Computed values

hexagonal C2 S1 Sb1 Zr4 (space group #187); hybrid DFT (HSE06); unit cell volume (8 atoms) 131.9 Å³; volume per atom 16.49 Å³
Zr2Nb2C3 (space group P4/mmm); DFT (r2SCAN); volume of the unit cell 95.90 Å³; number of formula units Z 1